DFT-HSE06 gives Na2GeIr2S6 [C2/m] a calculated E_gap of 2.58 eV.
r2SCAN+rVV10 predicts that the Sb(0001)/1L-MoS2 contact has a work per unit area to rigidly separate the interface of 0.267 J/m2, an equilibrium interlayer distance deq of 3.394 Å, a WF of the contact of 4.228 eV and a vacuum level (VL) shift due to the added sheet of 0.203 eV.
r2SCAN with HSE06 band edges gives Bi on Zn's site in Bi6ZnO7(PO4)2 [C2] (in the growth that favours it most) (remark: further charges may be stable) a charge-state +3 formation energy (EF at the VB maximum) of -4.04 eV, a charge-state +2 formation energy (EF at the VB maximum) of -2.75 eV and a charge-state +1 formation energy (EF at the VB maximum) of -1.95 eV.
DFT-r2SCAN gives the rhombohedral LiRuO3 (01-15) surface [#161] (remark: may be polar) a surface energy σ of 1.22 J/m2.
DFT-HSE06 gives carbon replacing phosphorus in hexagonal CaP [#189] (atomic position 2e: 0, 0, 0.3) a (+/0) level relative to the valence band maximum of 0.33 eV, a (+/0) level's depth below the conduction band minimum of 0.67 eV, a (0/-) level relative to the valence band maximum of 0.82 eV and a (0/-) level's depth below the conduction band minimum of 0.18 eV.
SevenNet-0 (machine-learned potential) gives cubic NiGe2 [#225] an incompressibility of 100 GPa.
r2SCAN+U predicts that triclinic MnBO3 [#2] has a me* at 18° from [1−1−1] of 1.6 mₑ, a me* at 15° from [01−1] of 2.4 mₑ and a me* at 21° from [110] of 6.1 mₑ.
DFT (LDA) predicts that tetragonal SrGaN [#129] has a N(E) within ~0.2 eV of EF of 0.169 states/eV per atom.